r2SCAN run on cubic CuPd5Te8 (space group F-43m) finished: volume of the unit cell = 1412 Å³, number of formula units Z = 4, volume per atom = 25.22 Å³
PET-OMat-S (machine-learned potential) run on In (space group R-3m) finished: volume of the unit cell (hexagonal axes, 3 atoms) = 84.19 Å³
r2SCAN+rVV10 run on trigonal LaO6Rb3Sb2 (space group P-3m1) finished: volume of the unit cell (Z = 1) = 251.4 Å³
r2SCAN run on YCoH4 (space group Cmcm) finished: volume of the unit cell (24 atoms) = 197.3 Å³, volume per atom = 8.220 Å³
r2SCAN run on hexagonal AuHoSn (space group P63mc) finished: volume of the unit cell = 139.1 Å³, number of formula units Z = 2
r2SCAN+rVV10 run on aluminum arsenide finished: volume of the unit cell = 181.8 Å³, number of atoms in the cell = 8
PBEsol run on monoclinic Re3Ru (space group P21/m) finished: volume of the unit cell (8 atoms) = 114.4 Å³
r2SCAN+rVV10 run on trigonal Ge3SSe2Te3 (space group P3m1) finished: volume of the unit cell = 225.0 Å³, number of atoms in the cell = 9